CH₃KO₄S (space group No. 14)
functional: r2SCAN+rVV10
root mean square displacement (RMSD) of C along the crystallographic a axis at 298 K: 0.163 Å
C rms displacement from equilibrium along b, ⟨u_b²⟩^(1/2), at 298 K: 0.196 Å
r.m.s. amplitude of thermal vibration of C along the c-axis at T = 298 K: 0.181 Å
root mean square displacement (RMSD) of O along the crystallographic a axis at 298 K: 0.167 Å
O rms displacement from equilibrium along b, ⟨u_b²⟩^(1/2), at 298 K: 0.145 Å
r.m.s. amplitude of thermal vibration of O along the c-axis at T = 298 K: 0.160 Å

Ti₄C₃N (space group No. 166)
functional: r²SCAN
r.m.s. amplitude of thermal vibration of Ti along the c-axis at T = 298 K: 0.050 Å
root-mean-square displacement of titanium perpendicular to the c axis at 298 K: 0.052 Å
r.m.s. amplitude of thermal vibration of C along the c-axis at T = 298 K: 0.056 Å
root-mean-square displacement of carbon perpendicular to the c axis at 298 K: 0.056 Å
r.m.s. amplitude of thermal vibration of N along the c-axis at T = 298 K: 0.057 Å
root-mean-square displacement of nitrogen perpendicular to the c axis at 298 K: 0.059 Å

BaRh₂Ge₄S₆ (space group No. 61)
functional: r²SCAN
root mean square displacement (RMSD) of Ge along the crystallographic a axis at 298 K: 0.077 Å
Ge rms displacement from equilibrium along b, ⟨u_b²⟩^(1/2), at 298 K: 0.072 Å
r.m.s. amplitude of thermal vibration of Ge along the c-axis at T = 298 K: 0.076 Å
root mean square displacement (RMSD) of S along the crystallographic a axis at 298 K: 0.085 Å
S rms displacement from equilibrium along b, ⟨u_b²⟩^(1/2), at 298 K: 0.074 Å
r.m.s. amplitude of thermal vibration of S along the c-axis at T = 298 K: 0.087 Å

LaCrAsO (space group No. 129)
functional: r²SCAN
r.m.s. amplitude of thermal vibration of O along the c-axis at T = 298 K: 0.097 Å
root-mean-square displacement of oxygen perpendicular to the c axis at 298 K: 0.077 Å

Ba₂CaPd₃O₆ (space group No. 69)
functional: r²SCAN
root mean square displacement (RMSD) of Ba along the crystallographic a axis at 298 K: 0.169 Å
Ba rms displacement from equilibrium along b, ⟨u_b²⟩^(1/2), at 298 K: 0.109 Å
r.m.s. amplitude of thermal vibration of Ba along the c-axis at T = 298 K: 0.128 Å
root mean square displacement (RMSD) of Ca along the crystallographic a axis at 298 K: 0.085 Å
Ca rms displacement from equilibrium along b, ⟨u_b²⟩^(1/2), at 298 K: 0.112 Å
r.m.s. amplitude of thermal vibration of Ca along the c-axis at T = 298 K: 0.085 Å

CaAuIn2 (space group Cmcm)
functional: r²SCAN
root mean square displacement (RMSD) of In along the crystallographic a axis at 298 K: 0.105 Å
In rms displacement from equilibrium along b, ⟨u_b²⟩^(1/2), at 298 K: 0.105 Å
r.m.s. amplitude of thermal vibration of In along the c-axis at T = 298 K: 0.091 Å

Ruddlesden-Popper Ca₄Ti₃O₁₀
functional: r²SCAN
root mean square displacement (RMSD) of O along the crystallographic a axis at 298 K: 0.081 Å
O rms displacement from equilibrium along b, ⟨u_b²⟩^(1/2), at 298 K: 0.084 Å
r.m.s. amplitude of thermal vibration of O along the c-axis at T = 298 K: 0.080 Å

MgNi₂TeO₆ (space group No. 14)
functional: r2SCAN+U
root mean square displacement (RMSD) of Mg along the crystallographic a axis at 298 K: 0.100 Å
Mg rms displacement from equilibrium along b, ⟨u_b²⟩^(1/2), at 298 K: 0.065 Å
r.m.s. amplitude of thermal vibration of Mg along the c-axis at T = 298 K: 0.117 Å
root mean square displacement (RMSD) of Ni along the crystallographic a axis at 298 K: 0.065 Å
Ni rms displacement from equilibrium along b, ⟨u_b²⟩^(1/2), at 298 K: 0.076 Å
r.m.s. amplitude of thermal vibration of Ni along the c-axis at T = 298 K: 0.071 Å

Rb₂MnSe₂ (space group No. 72)
functional: r2SCAN+rVV10
root mean square displacement (RMSD) of Rb along the crystallographic a axis at 298 K: 0.165 Å
Rb rms displacement from equilibrium along b, ⟨u_b²⟩^(1/2), at 298 K: 0.161 Å
r.m.s. amplitude of thermal vibration of Rb along the c-axis at T = 298 K: 0.150 Å
root mean square displacement (RMSD) of Mn along the crystallographic a axis at 298 K: 0.132 Å
Mn rms displacement from equilibrium along b, ⟨u_b²⟩^(1/2), at 298 K: 0.136 Å
r.m.s. amplitude of thermal vibration of Mn along the c-axis at T = 298 K: 0.123 Å

gamma-GeSe
functional: r2SCAN+rVV10
r.m.s. amplitude of thermal vibration of Ge along the c-axis at T = 298 K: 0.180 Å
root-mean-square displacement of germanium perpendicular to the c axis at 298 K: 0.103 Å
r.m.s. amplitude of thermal vibration of Se along the c-axis at T = 298 K: 0.180 Å
root-mean-square displacement of selenium perpendicular to the c axis at 298 K: 0.096 Å

Na3Mg2P5O16 (space group P2/c)
functional: r²SCAN
root mean square displacement (RMSD) of Na along the crystallographic a axis at 298 K: 0.112 Å
Na rms displacement from equilibrium along b, ⟨u_b²⟩^(1/2), at 298 K: 0.135 Å
r.m.s. amplitude of thermal vibration of Na along the c-axis at T = 298 K: 0.134 Å
root mean square displacement (RMSD) of Mg along the crystallographic a axis at 298 K: 0.083 Å
Mg rms displacement from equilibrium along b, ⟨u_b²⟩^(1/2), at 298 K: 0.086 Å
r.m.s. amplitude of thermal vibration of Mg along the c-axis at T = 298 K: 0.082 Å

Y₂MgIrO₆ (space group No. 14)
functional: r²SCAN
root mean square displacement (RMSD) of Y along the crystallographic a axis at 298 K: 0.073 Å
Y rms displacement from equilibrium along b, ⟨u_b²⟩^(1/2), at 298 K: 0.062 Å
r.m.s. amplitude of thermal vibration of Y along the c-axis at T = 298 K: 0.077 Å
root mean square displacement (RMSD) of Mg along the crystallographic a axis at 298 K: 0.072 Å
Mg rms displacement from equilibrium along b, ⟨u_b²⟩^(1/2), at 298 K: 0.068 Å
r.m.s. amplitude of thermal vibration of Mg along the c-axis at T = 298 K: 0.071 Å

Ca₄TiN₄ (space group No. 2)
functional: r²SCAN
root mean square displacement (RMSD) of Ca along the crystallographic a axis at 298 K: 0.082 Å
Ca rms displacement from equilibrium along b, ⟨u_b²⟩^(1/2), at 298 K: 0.084 Å
r.m.s. amplitude of thermal vibration of Ca along the c-axis at T = 298 K: 0.086 Å
root mean square displacement (RMSD) of Ti along the crystallographic a axis at 298 K: 0.061 Å
Ti rms displacement from equilibrium along b, ⟨u_b²⟩^(1/2), at 298 K: 0.062 Å
r.m.s. amplitude of thermal vibration of Ti along the c-axis at T = 298 K: 0.064 Å

BaAlF₅ (space group No. 19)
functional: r²SCAN
root mean square displacement (RMSD) of F along the crystallographic a axis at 298 K: 0.115 Å
F rms displacement from equilibrium along b, ⟨u_b²⟩^(1/2), at 298 K: 0.113 Å
r.m.s. amplitude of thermal vibration of F along the c-axis at T = 298 K: 0.105 Å

Mn₂TiS₄ (space group No. 12)
functional: r²SCAN
root mean square displacement (RMSD) of S along the crystallographic a axis at 298 K: 0.092 Å
S rms displacement from equilibrium along b, ⟨u_b²⟩^(1/2), at 298 K: 0.092 Å
r.m.s. amplitude of thermal vibration of S along the c-axis at T = 298 K: 0.087 Å

AgAuS4 (space group P2/c)
functional: r²SCAN
root mean square displacement (RMSD) of Ag along the crystallographic a axis at 298 K: 0.144 Å
Ag rms displacement from equilibrium along b, ⟨u_b²⟩^(1/2), at 298 K: 0.174 Å
r.m.s. amplitude of thermal vibration of Ag along the c-axis at T = 298 K: 0.159 Å
root mean square displacement (RMSD) of Au along the crystallographic a axis at 298 K: 0.092 Å
Au rms displacement from equilibrium along b, ⟨u_b²⟩^(1/2), at 298 K: 0.114 Å
r.m.s. amplitude of thermal vibration of Au along the c-axis at T = 298 K: 0.088 Å